First-principles data

tetragonal NbSe<sub>4</sub> (P4/mcc) by PBEsol+DMFT => electronic heat capacity coefficient γ 2.580 mJ/(mol K²)
quadruple perovskite CeCu₃Fe₄O₁₂ (Im3̄) by r²SCAN+U => energy above hull 44 meV/atom, states at Fermi level 0.30 per eV per atom, unenhanced Sommerfeld coefficient 14.4 mJ/(mol K²), density 6.12 g/cm³